## cubic ordered InSb0.125As0.875 (F-43m)
r2SCAN+rVV10 results
vib. free energy (50 K): 25 meV/atom
vib. free energy (100 K): 19 meV/atom
vib. free energy (200 K): -5 meV/atom
vib. free energy (298 K): -40 meV/atom
vib. free energy (600 K): -192 meV/atom
vib. free energy (1000 K): -454 meV/atom

## triclinic Ti2FeMnO6 (P1)
r2SCAN+U results
vib. free energy (50 K): 67 meV/atom
vib. free energy (100 K): 66 meV/atom
vib. free energy (200 K): 58 meV/atom
vib. free energy (298 K): 44 meV/atom
vib. free energy (600 K): -38 meV/atom
vib. free energy (1000 K): -201 meV/atom

## monoclinic C8H8Cl2CoN2S2 (C2/c)
r2SCAN+rVV10 results
vib. free energy (50 K): 184 meV/atom
vib. free energy (100 K): 182 meV/atom
vib. free energy (200 K): 175 meV/atom
vib. free energy (298 K): 163 meV/atom
vib. free energy (600 K): 104 meV/atom
vib. free energy (1000 K): -14 meV/atom

## tetragonal FeLaSi (P4/nmm)
r2SCAN results
vib. free energy (50 K): 33 meV/atom
vib. free energy (100 K): 29 meV/atom
vib. free energy (200 K): 9 meV/atom
vib. free energy (298 K): -20 meV/atom
vib. free energy (600 K): -154 meV/atom
vib. free energy (1000 K): -391 meV/atom

## LiSr2Fe2N3 (C2/c)
r2SCAN results
vib. free energy (50 K): 57 meV/atom
vib. free energy (100 K): 55 meV/atom
vib. free energy (200 K): 44 meV/atom
vib. free energy (298 K): 25 meV/atom
vib. free energy (600 K): -73 meV/atom
vib. free energy (1000 K): -258 meV/atom

## tetragonal Sc2Ba3O5F2 (I4/mmm)
r2SCAN results
vib. free energy (50 K): 48 meV/atom
vib. free energy (100 K): 45 meV/atom
vib. free energy (200 K): 31 meV/atom
vib. free energy (298 K): 8 meV/atom
vib. free energy (600 K): -103 meV/atom
vib. free energy (1000 K): -307 meV/atom

## rhombohedral LaAlB2O6 (R-3)
r2SCAN results
vib. free energy (50 K): 101 meV/atom
vib. free energy (100 K): 99 meV/atom
vib. free energy (200 K): 92 meV/atom
vib. free energy (298 K): 80 meV/atom
vib. free energy (600 K): 11 meV/atom
vib. free energy (1000 K): -130 meV/atom

## trigonal SnTl2F6 (P-3m1)
r2SCAN results
vib. free energy (50 K): 37 meV/atom
vib. free energy (100 K): 30 meV/atom
vib. free energy (200 K): 6 meV/atom
vib. free energy (298 K): -28 meV/atom
vib. free energy (600 K): -173 meV/atom
vib. free energy (1000 K): -424 meV/atom

## hexagonal Al9NiCa (P6_3/mmc)
r2SCAN results
vib. free energy (50 K): 42 meV/atom
vib. free energy (100 K): 40 meV/atom
vib. free energy (200 K): 27 meV/atom
vib. free energy (298 K): 5 meV/atom
vib. free energy (600 K): -105 meV/atom
vib. free energy (1000 K): -309 meV/atom

## tetragonal ZnCdMg6O8 (P4/mmm)
r2SCAN results
vib. free energy (50 K): 64 meV/atom
vib. free energy (100 K): 63 meV/atom
vib. free energy (200 K): 56 meV/atom
vib. free energy (298 K): 42 meV/atom
vib. free energy (600 K): -39 meV/atom
vib. free energy (1000 K): -202 meV/atom

## K3PuO4(OH)2·2H2O (P21/c)
r2SCAN results
vib. free energy (50 K): 140 meV/atom
vib. free energy (100 K): 138 meV/atom
vib. free energy (200 K): 127 meV/atom
vib. free energy (298 K): 111 meV/atom
vib. free energy (600 K): 29 meV/atom
vib. free energy (1000 K): -126 meV/atom

## Mn(OH)Cl (Pnma)
r2SCAN+U+rVV10 results
vib. free energy (50 K): 109 meV/atom
vib. free energy (100 K): 107 meV/atom
vib. free energy (200 K): 95 meV/atom
vib. free energy (298 K): 75 meV/atom
vib. free energy (600 K): -21 meV/atom
vib. free energy (1000 K): -200 meV/atom

## tetragonal RuZnTeO6 (P4_2nm)
r2SCAN results
vib. free energy (50 K): 71 meV/atom
vib. free energy (100 K): 70 meV/atom
vib. free energy (200 K): 63 meV/atom
vib. free energy (298 K): 49 meV/atom
vib. free energy (600 K): -29 meV/atom
vib. free energy (1000 K): -188 meV/atom

## RbLiSO4 (P21/c)
r2SCAN results
vib. free energy (50 K): 83 meV/atom
vib. free energy (100 K): 80 meV/atom
vib. free energy (200 K): 67 meV/atom
vib. free energy (298 K): 47 meV/atom
vib. free energy (600 K): -46 meV/atom
vib. free energy (1000 K): -222 meV/atom

## triclinic WSr2N3 (P-1)
r2SCAN results
vib. free energy (50 K): 56 meV/atom
vib. free energy (100 K): 53 meV/atom
vib. free energy (200 K): 39 meV/atom
vib. free energy (298 K): 16 meV/atom
vib. free energy (600 K): -92 meV/atom
vib. free energy (1000 K): -291 meV/atom

## monoclinic GeSe2O6 (P2_1/c)
r2SCAN results
vib. free energy (50 K): 75 meV/atom
vib. free energy (100 K): 74 meV/atom
vib. free energy (200 K): 65 meV/atom
vib. free energy (298 K): 50 meV/atom
vib. free energy (600 K): -31 meV/atom
vib. free energy (1000 K): -193 meV/atom

## hexagonal Ca3SbBO3 (P6_3/mmc)
r2SCAN results
vib. free energy (50 K): 68 meV/atom
vib. free energy (100 K): 66 meV/atom
vib. free energy (200 K): 54 meV/atom
vib. free energy (298 K): 33 meV/atom
vib. free energy (600 K): -65 meV/atom
vib. free energy (1000 K): -251 meV/atom

## orthorhombic YBO3 (Cmcm)
r2SCAN results
vib. free energy (50 K): 96 meV/atom
vib. free energy (100 K): 95 meV/atom
vib. free energy (200 K): 89 meV/atom
vib. free energy (298 K): 78 meV/atom
vib. free energy (600 K): 13 meV/atom
vib. free energy (1000 K): -124 meV/atom

## Bi2Se2S (R3m)
r2SCAN+rVV10 results
vib. free energy (50 K): 20 meV/atom
vib. free energy (100 K): 14 meV/atom
vib. free energy (200 K): -14 meV/atom
vib. free energy (298 K): -53 meV/atom
vib. free energy (600 K): -218 meV/atom
vib. free energy (1000 K): -496 meV/atom

## trigonal ZnCdSr2O2S2 (P3m1)
r2SCAN results
vib. free energy (50 K): 40 meV/atom
vib. free energy (100 K): 36 meV/atom
vib. free energy (200 K): 19 meV/atom
vib. free energy (298 K): -8 meV/atom
vib. free energy (600 K): -132 meV/atom
vib. free energy (1000 K): -354 meV/atom

## CdCl2-type NiI2
r2SCAN+U+rVV10 results
vib. free energy (50 K): 19 meV/atom
vib. free energy (100 K): 12 meV/atom
vib. free energy (200 K): -16 meV/atom
vib. free energy (298 K): -55 meV/atom
vib. free energy (600 K): -221 meV/atom
vib. free energy (1000 K): -501 meV/atom

## orthorhombic SnO (Pmn2_1)
r2SCAN+rVV10 results
vib. free energy (50 K): 47 meV/atom
vib. free energy (100 K): 43 meV/atom
vib. free energy (200 K): 27 meV/atom
vib. free energy (298 K): 1 meV/atom
vib. free energy (600 K): -116 meV/atom
vib. free energy (1000 K): -329 meV/atom

## monoclinic Ba6Te5S (C2/m)
r2SCAN+rVV10 results
vib. free energy (50 K): 15 meV/atom
vib. free energy (100 K): 6 meV/atom
vib. free energy (200 K): -26 meV/atom
vib. free energy (298 K): -71 meV/atom
vib. free energy (600 K): -252 meV/atom
vib. free energy (1000 K): -552 meV/atom

## orthorhombic Hf3B4 (Immm)
r2SCAN results
vib. free energy (50 K): 73 meV/atom
vib. free energy (100 K): 71 meV/atom
vib. free energy (200 K): 63 meV/atom
vib. free energy (298 K): 47 meV/atom
vib. free energy (600 K): -34 meV/atom
vib. free energy (1000 K): -197 meV/atom